DFT results

Within r²SCANh, triclinic PbLa<sub>7</sub>GaAl<sub>7</sub>O<sub>24</sub> [P1, #1] is found to have a total magnetic moment of 0.00 μB/formula unit.
Within optB88-vdW, Ru6PbGe [P-6m2] is found to have a total magnetic moment of 0.30 μB/formula unit.